First-principles data

[r²SCAN+rVV10] Au2SbAsTe2 (Cc), temperature: 300: κL along the highest-κ direction at room temperature (r2SCAN, BTE) = 3.42 W/mK, average lattice thermal conductivity κL at room temperature without isotope scattering (Boltzmann transport equation, r2SCAN) = 2.60 W/mK, relative weight of four-phonon processes in the scattering of heat-conducting phonons at room temperature (r2SCAN Boltzmann transport) = 9.0 %, thermal-conductivity-weighted median phonon mean free path at room temperature from r2SCAN BTE calculations = 44.7 nm, κ_lat along the a axis at room temperature from the phonon Boltzmann equation in r2SCAN = 3.18 W/mK, lattice contribution to the thermal conductivity along b at room temperature (Boltzmann transport, r2SCAN meta-GGA) = 1.49 W/mK
[r²SCAN+rVV10] MgSnAsP (I212121): κL along the highest-κ direction at room temperature (r2SCAN, BTE) = 13.13 W/mK
[r²SCAN+rVV10] ordered Cd0.5Zn0.5GeAs2 (I-4): κL along the highest-κ direction at room temperature (r2SCAN, BTE) = 10.10 W/mK
[DFT (r2SCAN)] BiTa3Se6 (P6_3/mcm), temperature: 300: κL along the highest-κ direction at room temperature (r2SCAN, BTE) = 4.75 W/mK, average lattice thermal conductivity κL at room temperature without isotope scattering (Boltzmann transport equation, r2SCAN) = 3.75 W/mK, relative weight of four-phonon processes in the scattering of heat-conducting phonons at room temperature (r2SCAN Boltzmann transport) = 7.0 %, thermal-conductivity-weighted median phonon mean free path at room temperature from r2SCAN BTE calculations = 49.0 nm, κ_lat along the a axis at room temperature from the phonon Boltzmann equation in r2SCAN = 4.75 W/mK, lattice contribution to the thermal conductivity along b at room temperature (Boltzmann transport, r2SCAN meta-GGA) = 4.75 W/mK
[r²SCAN+rVV10] ordered Cd0.5Zn0.5As2 (F222), temperature: 300: κL along the highest-κ direction at room temperature (r2SCAN, BTE) = 4.90 W/mK, average lattice thermal conductivity κL at room temperature without isotope scattering (Boltzmann transport equation, r2SCAN) = 3.91 W/mK, relative weight of four-phonon processes in the scattering of heat-conducting phonons at room temperature (r2SCAN Boltzmann transport) = 8.1 %, thermal-conductivity-weighted median phonon mean free path at room temperature from r2SCAN BTE calculations = 67.8 nm, κ_lat along the a axis at room temperature from the phonon Boltzmann equation in r2SCAN = 3.56 W/mK, lattice contribution to the thermal conductivity along b at room temperature (Boltzmann transport, r2SCAN meta-GGA) = 3.18 W/mK
[DFT (r2SCAN)] chalcopyrite CuAlSe2: κL along the highest-κ direction at room temperature (r2SCAN, BTE) = 6.04 W/mK, increase in κL from natural abundance to isotopically pure at room temperature in r2SCAN = 0.8 %
[DFT (r2SCAN)] Sc2MoN4 (Fd-3m), temperature: 300: κL along the highest-κ direction at room temperature (r2SCAN, BTE) = 16.38 W/mK, average lattice thermal conductivity κL at room temperature without isotope scattering (Boltzmann transport equation, r2SCAN) = 16.59 W/mK, relative weight of four-phonon processes in the scattering of heat-conducting phonons at room temperature (r2SCAN Boltzmann transport) = 4.4 %, thermal-conductivity-weighted median phonon mean free path at room temperature from r2SCAN BTE calculations = 100.1 nm, κ_lat along the a axis at room temperature from the phonon Boltzmann equation in r2SCAN = 16.38 W/mK, lattice contribution to the thermal conductivity along b at room temperature (Boltzmann transport, r2SCAN meta-GGA) = 16.38 W/mK
[r²SCAN+rVV10] spinel HgIn2S4, temperature: 300: κL along the highest-κ direction at room temperature (r2SCAN, BTE) = 1.76 W/mK, average lattice thermal conductivity κL at room temperature without isotope scattering (Boltzmann transport equation, r2SCAN) = 1.77 W/mK, relative weight of four-phonon processes in the scattering of heat-conducting phonons at room temperature (r2SCAN Boltzmann transport) = 12.0 %, thermal-conductivity-weighted median phonon mean free path at room temperature from r2SCAN BTE calculations = 12.1 nm, κ_lat along the a axis at room temperature from the phonon Boltzmann equation in r2SCAN = 1.76 W/mK, lattice contribution to the thermal conductivity along b at room temperature (Boltzmann transport, r2SCAN meta-GGA) = 1.76 W/mK
[DFT (r2SCAN)] Th2SiH2S (P-3m1), temperature: 300: κL along the highest-κ direction at room temperature (r2SCAN, BTE) = 15.05 W/mK, average lattice thermal conductivity κL at room temperature without isotope scattering (Boltzmann transport equation, r2SCAN) = 13.44 W/mK, relative weight of four-phonon processes in the scattering of heat-conducting phonons at room temperature (r2SCAN Boltzmann transport) = 5.3 %, thermal-conductivity-weighted median phonon mean free path at room temperature from r2SCAN BTE calculations = 63.8 nm, κ_lat along the a axis at room temperature from the phonon Boltzmann equation in r2SCAN = 15.05 W/mK, lattice contribution to the thermal conductivity along b at room temperature (Boltzmann transport, r2SCAN meta-GGA) = 15.05 W/mK